compound, symmetry, system, theory, result
HfNiSi, P-62m, -, r2SCAN, magnetic moment per atom 0.00 Bohr magnetons per atom
LiNbO3-type FeScO3, R3c, -, r2SCAN+U+rVV10, magnetic moment per atom 0.00 Bohr magnetons per atom
Rb2LiYF6, Fm-3m, -, HSE06, calculated minimum direct band gap 9.22 eV; crystallographic density D_x 3.97 g/cm3; decomposition energy (negative if stable) 33 meV/atom
L12 ScAl3(111) surface, -, 11.8 Å thin film, LDA, calculated E_g 0.00 eV